Simulation summary

- CrZrSnO6 in P42nm, No. 102: r2SCAN+U (remark: without LO-TO splitting) highest Γ-point phonon frequency 782 1/cm
- ZnV4S8 in F-43m, double counting: fixed, bands: pbesol, kelvin: 600: PBEsol+DMFT at 600 K with a fixed double counting, paramagnetic paramagnetic DMFT band gap 0.0 eV, largest PM-state long-lived site magnetic moment along one axis calculated with DMFT 0.98 Bohr magnetons, largest DMFT instantaneous on-site magnetic moment (z component) 2.00 Bohr magnetons
- LiHfRhGe in F-43m: LDA bulk modulus 165 GPa
- BiAl(PO4)2 in C2/m, No. 12: HSE06 calculated E_gap 5.17 eV
- ferrous orthotitanate (Fe2TiO4) in C2/c, No. 15: r2SCAN+U net magnetization 0.00 Bohr magnetons per atom; vs observed: Fe2TiO4 (spinel, Fd-3m): saturation moment per atom = 0.0514 μB
- trizinc diborate (Zn3(BO3)2) in P-1, No. 2, electron transport: r2SCAN+SOC Seebeck coefficient (1e+18 cm⁻³ doping, 900 K) -535 μV K⁻¹, Seebeck coefficient (1e+19 cm⁻³ doping, 900 K) -339 μV K⁻¹, Seebeck coefficient (1e+20 cm⁻³ doping, 900 K) -158 μV K⁻¹
- Ti3GeC2 in P63/mmc, No. 194: rev-vdW-DF2 C33 336 GPa, C44 137 GPa, C66 135 GPa
- LuFeC2 in Amm2, No. 38: PBEsol bulk modulus 185 GPa
- Cs2NaPa3S8 in R3m, No. 160: r2SCAN+rVV10 formation energy from the elements -1.76 eV per atom
- Sr2NiNpS5 in Cmc21: r2SCAN convex hull distance ΔE_hull 34 meV atom⁻¹, cohesive energy of the solid 4.85 eV per atom, D_calc 4.91 g cm⁻³, E_form (SOC) -1.802 eV per atom
- CdRuCl6 in C2/m, No. 12: r2SCAN+rVV10 average volume of cadmium atoms by Bader partitioning 16.8 Å3, average volume of ruthenium atoms by Bader partitioning 12.4 Å3, average volume of chlorine atoms by Bader partitioning 29.8 Å3
- MgZn7Se8 in F-43m, Ta on Mg's site: DD-RSH-CAM zero-phonon line for electron capture in charge state +2 2.10 eV, structural relaxation energy after a defect of charge +2 captures an electron 0.30 eV, mean phonon energy E_ph for capture of an electron by the +2 charge state 29 meV, lower bound to the Huang-Rhys S factor for electron capture at a centre in charge state +2 10.3, classical barrier height E_b for radiationless electron capture at defect charge +2 2.75 eV, PL band maximum ħω_max for radiative capture of a CBM electron in charge state +2 1.80 eV